Computed values

| compound | theory | shortest distance across [Å] | interface dipole [eV] |
|---|---|---|---|
| dicobalt silicide (100) [Pnma]/copper aluminum diselenide (101) [I-42d] junction | r2SCAN+rVV10 | 2.24 | -1.00 |